Task: estimate the r²SCAN+U result for F₈Li₄U (space group Pnma, no. 62).
Answer: elastic constant C44 35.6 GPa, elastic constant C55 27.9 GPa and elastic constant C66 42.0 GPa

Task: estimate the r²SCAN result for Al₂FeIr₂MgTi₂ (space group P-4m2, no. 115).
Answer: elastic constant C11 303 GPa, elastic constant C12 60.8 GPa, elastic constant C13 130 GPa, elastic constant C33 218 GPa, elastic constant C44 127 GPa and elastic constant C66 47.7 GPa